* Al2B2PSbAs2 in P1: DFT-PBEsol (remark: doubtful: it relaxed to a cell whose proportions differ from the given one's by over 8%) volume of the conventional unit cell 295.9 Å³, number of formula units Z 2, volume per atom 18.50 Å³
* TaNbW6 in P4/mmm: BEEF-vdW volume of the conventional unit cell 132.7 Å³, number of formula units Z 1, volume per atom 16.59 Å³
* Ge7Si in P3m1: DFT (LDA) volume of the conventional unit cell (8 atoms) 175.3 Å³, volume per atom 21.91 Å³
* Nb2O5 in Pmma: DFT-r2SCAN volume of the conventional unit cell (Z = 2) 174.8 Å³, volume per atom 12.48 Å³
* AlAuSe2 in P2_1/m: r²SCAN+rVV10 volume of the conventional unit cell 206.1 Å³, number of atoms in the cell 8, volume per atom 25.76 Å³
* Dy2Se5 in Cmcm: r²SCAN+rVV10 volume of the conventional unit cell (Z = 4) 638.7 Å³
* RbF·H2O in Pnma: DFT-r2SCAN volume of the conventional unit cell (Z = 4) 276.4 Å³
* ScAuTe2 in R-3m: DFT-HSE06 volume of the conventional unit cell (hexagonal axes) 395.1 Å³, number of atoms in the cell 12
* NiMoNb2 in P4/mmm: DFT-PBEsol volume of the conventional unit cell (4 atoms) 60.80 Å³
* Ti3NbN4 in Cmmm: GFN1-xTB (tight binding) volume of the conventional unit cell 136.4 Å³, number of atoms in the cell 16
* W3Hf2Ta in P4/mmm: DFT-PBEsol volume of the conventional unit cell 104.6 Å³, number of atoms in the cell 6
* MgSr2Ba in Fm-3m: DFT-r2SCAN volume of the conventional unit cell (Z = 4) 717.3 Å³, volume per atom 44.83 Å³